First-principles data

[r²SCAN] NiPt₆Ti [P4/mmm, no. 123]: largest atomic moment = 1.19 μB, lead of parallel spins over the best other order = -70 meV per magnetic atom
[r²SCAN] FeMn₂Si [I4/mmm, no. 139]: magnetisation = 0.31 T, spin polarisation at Fermi level = 39 %